DFT results

[DFT-PBEsol] Mo1 O8 Si2 W1 (Immm): unit cell volume = 224.5 Å³, number of atoms in the cell = 24
[DFT (LDA)] GaAl2N3 (I-4m2): cell volume V = 128.2 Å³, number of formula units Z = 2
[DFT-PBEsol] Au1 Pt1 Sc1 (I4mm): volume of the conventional unit cell = 103.4 Å³, number of formula units Z = 2
[r2SCAN+rVV10] Cs1 H3 Zn1 (Immm): cell volume (Z = 4) = 421.2 Å³